{"formula": "Ba3SrIr4", "sg": "Pm, No. 6", "xc": "BEEF-vdW", "unit cell volume [Å³]": 246.9, "number of formula units Z": 1, "volume per atom [Å³]": 30.86}
{"formula": "Li2Ni2B", "sg": "Immm, No. 71", "xc": "r2SCAN", "conventional cell volume [Å³]": 113.4, "number of formula units Z": 2}
{"formula": "RbKGaF5", "sg": "Pmmm, No. 47", "xc": "TM", "cell volume (Z = 1) [Å³]": 139.0, "volume per atom [Å³]": 17.37}
{"formula": "Sc17SnSe18S18", "sg": "P1, No. 1", "xc": "r2SCAN", "unit-cell volume (Z = 2) [Å³]": 2348}
{"formula": "KScO2", "sg": "R-3m, No. 166", "xc": "PBEsol", "unit cell volume (hexagonal axes) [Å³]": 162.0, "number of atoms in the cell": 12}
{"formula": "chalcopyrite ZnGeSb2", "xc": "rev-vdW-DF2", "cell volume V [Å³]": 478.2, "number of atoms in the cell": 16}
{"formula": "Pb8Mo7O28(AsO4)", "sg": "P-4", "xc": "r2SCAN", "cell volume (Z = 1) [Å³]": 703.2}
{"formula": "CdHg5Se2Te4", "sg": "Cm, No. 8", "xc": "r²SCAN+D3(BJ)", "cell volume V (24 atoms) [Å³]": 786.4, "volume per atom [Å³]": 32.77}
{"formula": "Ca3Au4Sn2", "sg": "C2/m", "xc": "r2SCAN", "cell volume V (Z = 2) [Å³]": 425.3, "volume per atom [Å³]": 23.63}
{"formula": "KCu3O2", "sg": "R-3m, No. 166", "xc": "r2SCAN", "cell volume V (hexagonal axes, 18 atoms) [Å³]": 296.1, "volume per atom [Å³]": 16.45}
{"formula": "Th5Pb4", "sg": "P63/mcm, No. 193", "xc": "r2SCAN", "cell volume (18 atoms) [Å³]": 556.2}
{"formula": "ordered Hg0.5Zn0.5Se", "sg": "Pmn21, No. 31", "xc": "PBEsol", "cell volume (8 atoms) [Å³]": 203.6, "volume per atom [Å³]": 25.45}
{"formula": "Ag", "xc": "r2SCAN", "conventional cell volume (4 atoms) [Å³]": 69.41}
{"formula": "BiSc4Se3", "sg": "Pmmm, No. 47", "xc": "PBEsol", "unit cell volume (8 atoms) [Å³]": 170.5}
{"formula": "Sc3Co9Sn3Si2", "sg": "P-62m, No. 189", "xc": "PBE", "cell volume V [Å³]": 241.7, "number of atoms in the cell": 17}
{"formula": "Cu3AgAl4O8", "sg": "R-3m, No. 166", "xc": "PBEsol", "unit cell volume (hexagonal axes) [Å³]": 487.9, "number of atoms in the cell": 48}
{"formula": "SnGeSi4", "sg": "P3m1, No. 156", "xc": "HSE06", "volume of the unit cell [Å³]": 273.0, "number of formula units Z": 2}
{"formula": "Ti2NbC2N", "sg": "P-3m1, No. 164", "xc": "r2SCAN", "volume of the conventional unit cell [Å³]": 61.86, "number of formula units Z": 1}
{"formula": "BaSr7Cu2Co6O24", "sg": "Amm2, No. 38", "xc": "r²SCAN+U", "unit cell volume (80 atoms) [Å³]": 910.4}
{"formula": "BaTi2O5", "sg": "C2", "xc": "HSE06", "unit cell volume (Z = 6) [Å³]": 610.1, "volume per atom [Å³]": 12.71}
{"formula": "Li4Cd2SnGeO8", "sg": "Pm", "xc": "HSEsol", "unit cell volume [Å³]": 190.2, "number of formula units Z": 1}
{"formula": "Ta3AlC4", "sg": "Cmmm", "xc": "LAK", "volume of the unit cell [Å³]": 175.0, "number of atoms in the cell": 16, "volume per atom [Å³]": 10.94}
{"formula": "BaCaSn2O6", "sg": "P4/mmm, No. 123", "xc": "PBEsol", "volume of the unit cell [Å³]": 134.8, "number of atoms in the cell": 10}
{"formula": "PbSbAsO6", "sg": "P312, No. 149", "xc": "MACE-MPA-0 (machine-learned potential)", "unit-cell volume [Å³]": 128.4, "number of formula units Z": 1}